Simulation summary

At the DFT-r2SCAN level, Li2CuCoO4 [P2/m] shows a volume of the unit cell (8 atoms) of 65.92 Å³.

According to DFT-PBEsol, Mg3ZnCd2Se3Te3 [Cm] has a unit cell volume of 700.6 Å³, a number of formula units Z of 2 and a volume per atom of 29.19 Å³.

According to DFT-r2SCAN, Hf3Zn5 [Cmcm] has a unit cell volume (32 atoms) of 538.2 Å³.

According to optB88-vdW, SrC6 [Pm-3m] has a unit cell volume (7 atoms) of 81.84 Å³.

According to MACE-MPA-0 (machine-learned potential), HgZnS2 [P3m1] has a volume of the conventional unit cell of 93.59 Å³ and a number of formula units Z of 1.

At the DFT-PBEsol level, Ir3Fe4 [I4/mmm] shows a unit cell volume (14 atoms) of 173.7 Å³.

At the r2SCAN+rVV10 level, Ag3BiI6 [C2] shows a unit cell volume (20 atoms) of 712.6 Å³ and a volume per atom of 35.63 Å³.

According to r2SCAN+rVV10, Rb2AgAlAs2 [Ibam] has a volume of the conventional unit cell of 637.0 Å³ and a number of formula units Z of 4.

At the DFT-r2SCAN level, CuAlTeS [Cc] shows a cell volume V (16 atoms) of 359.4 Å³ and a volume per atom of 22.46 Å³.

At the r2SCAN+D3(BJ)-ATM level, Sc6AlGaSi4 [C2/m] shows a volume of the unit cell of 442.6 Å³ and a number of atoms in the cell of 24.

At the DFT-HSE06 level, BaSrYAsO6 [F-43m] shows a volume of the conventional unit cell (Z = 4) of 531.5 Å³ and a volume per atom of 13.29 Å³.

According to DFT-r2SCAN, CaNi6Al12 [R-3m] has a volume of the conventional unit cell (hexagonal axes) of 856.1 Å³ and a number of atoms in the cell of 57.